Calculated properties

We ran HSE06 with spin–orbit coupling on hole transport in NASICON-type AgSn2(PO4)3 (remark: The holes are so heavy that they may hop rather than move in bands, which the calculation assumes) and found that its highest power factor over relaxation time (300 K) is 6.1 ×10¹⁰ W/(m K² s), its highest power factor over relaxation time (600 K) is 6.4 ×10¹⁰ W/(m K² s) and its highest power factor over relaxation time (900 K) is 5.5 ×10¹⁰ W/(m K² s). We ran r2SCAN with spin–orbit coupling on hole transport in orthorhombic CsH2AsO4 (cesium dihydrogen arsenate) (Fdd2) (remark: The holes are so heavy that they may hop rather than move in bands, which the calculation assumes) and found that its highest power factor over relaxation time (300 K) is 6.2 ×10¹⁰ W/(m K² s), its highest power factor over relaxation time (600 K) is 7.0 ×10¹⁰ W/(m K² s) and its highest power factor over relaxation time (900 K) is 6.5 ×10¹⁰ W/(m K² s). We ran HSE06 with spin–orbit coupling on hole transport in antifluorite rubidium oxide and found that its highest power factor over relaxation time (300 K) is 40 ×10¹⁰ W/(m K² s), its highest power factor over relaxation time (600 K) is 57 ×10¹⁰ W/(m K² s) and its highest power factor over relaxation time (900 K) is 61 ×10¹⁰ W/(m K² s). We ran HSE06 with spin–orbit coupling on electrons in BaCaMgAs2 (Cmc21) and found that its highest power factor over relaxation time (300 K) is 4.0 ×10¹⁰ W/(m K² s), its highest power factor over relaxation time (600 K) is 13 ×10¹⁰ W/(m K² s) and its highest power factor over relaxation time (900 K) is 27 ×10¹⁰ W/(m K² s). When hole transport in orthorhombic La(CN2)F (Cmcm) is calculated with r2SCAN with spin–orbit coupling, the highest power factor over relaxation time (300 K) is 4.8 ×10¹⁰ W/(m K² s), the highest power factor over relaxation time (600 K) is 13 ×10¹⁰ W/(m K² s) and the highest power factor over relaxation time (900 K) is 24 ×10¹⁰ W/(m K² s). When negative charge carriers (e⁻) in monoclinic SrAl2GeO6 (C2/c) is calculated with HSE06 with spin–orbit coupling, the highest power factor over relaxation time (300 K) is 2.8 ×10¹⁰ W/(m K² s), the highest power factor over relaxation time (600 K) is 7.6 ×10¹⁰ W/(m K² s) and the highest power factor over relaxation time (900 K) is 14 ×10¹⁰ W/(m K² s). When hole transport in orthorhombic SrZnO2 (strontium zinc oxide) (Pnma) is calculated with r2SCAN with spin–orbit coupling, the highest power factor over relaxation time (300 K) is 18 ×10¹⁰ W/(m K² s), the highest power factor over relaxation time (600 K) is 35 ×10¹⁰ W/(m K² s) and the highest power factor over relaxation time (900 K) is 50 ×10¹⁰ W/(m K² s). When electrons in K2AgP (Cmcm) is calculated with HSE06 with spin–orbit coupling, the highest power factor over relaxation time (300 K) is 5.1 ×10¹⁰ W/(m K² s), the highest power factor over relaxation time (600 K) is 15 ×10¹⁰ W/(m K² s) and the highest power factor over relaxation time (900 K) is 29 ×10¹⁰ W/(m K² s). We ran HSE06 with spin–orbit coupling on negative charge carriers (e⁻) in orthorhombic YNbPt2Sn2 (Pmn2_1) and found that its highest power factor over relaxation time (300 K) is 7.4 ×10¹⁰ W/(m K² s), its highest power factor over relaxation time (600 K) is 22 ×10¹⁰ W/(m K² s) and its highest power factor over relaxation time (900 K) is 39 ×10¹⁰ W/(m K² s). When hole transport in zinc blende ZnSe is calculated with HSE06 with spin–orbit coupling, the highest power factor over relaxation time (with a coefficient of at least 100 microvolt per K, 600 K) is 23 ×10¹⁰ W/(m K² s). When hole transport in kesterite Ag2ZnGeSe4 is calculated with HSE06 with spin–orbit coupling, the highest power factor over relaxation time (300 K) is 9.4 ×10¹⁰ W/(m K² s), the highest power factor over relaxation time (600 K) is 28 ×10¹⁰ W/(m K² s) and the highest power factor over relaxation time (900 K) is 43 ×10¹⁰ W/(m K² s). We ran HSE06 with spin–orbit coupling on hole transport in wolframite-type gallium tantalate (P2/c) and found that its highest power factor over relaxation time (300 K) is 32 ×10¹⁰ W/(m K² s), its highest power factor over relaxation time (600 K) is 46 ×10¹⁰ W/(m K² s) and its highest power factor over relaxation time (900 K) is 48 ×10¹⁰ W/(m K² s). We ran r2SCAN with spin–orbit coupling on holes in ZnGa2TeSe3 (P1) and found that its highest power factor over relaxation time (300 K) is 7.8 ×10¹⁰ W/(m K² s), its highest power factor over relaxation time (600 K) is 25 ×10¹⁰ W/(m K² s) and its highest power factor over relaxation time (900 K) is 42 ×10¹⁰ W/(m K² s). When hole transport in chalcopyrite zinc germanium arsenide is calculated with r2SCAN with spin–orbit coupling (remark: The undoped crystal's own electrons and holes change the coefficient by 10 μV/K or more up to 10¹⁹ per cm³ at 900 K, and the second set's often at heavier doping and lower temperature too. Those values hang on the gap, and on giving electrons and holes the same relaxation time. r2SCAN usually makes a gap too narrow. HSE06 gives these bands a gap of 0.96 eV), the highest power factor over relaxation time (300 K) is 8.4 ×10¹⁰ W/(m K² s), the highest power factor over relaxation time (600 K) is 30 ×10¹⁰ W/(m K² s) and the highest power factor over relaxation time (900 K) is 58 ×10¹⁰ W/(m K² s). When negative charge carriers (e⁻) in monoclinic HgCd2S3 (Cc) is calculated with r2SCAN with spin–orbit coupling, the highest power factor over relaxation time (300 K) is 1.3 ×10¹⁰ W/(m K² s), the highest power factor over relaxation time (600 K) is 3.6 ×10¹⁰ W/(m K² s) and the highest power factor over relaxation time (900 K) is 6.5 ×10¹⁰ W/(m K² s). We ran HSE06 with spin–orbit coupling on negative charge carriers (e⁻) in orthorhombic ThSe2 (thorium diselenide) (Pnma) and found that its highest power factor over relaxation time (300 K) is 3.6 ×10¹⁰ W/(m K² s), its highest power factor over relaxation time (600 K) is 9.1 ×10¹⁰ W/(m K² s) and its highest power factor over relaxation time (900 K) is 16 ×10¹⁰ W/(m K² s).